First-principles data

1. fluorite-type O2Si (space group #225): BKS (force field) energy relative to the rutile structure 857.2 meV/atom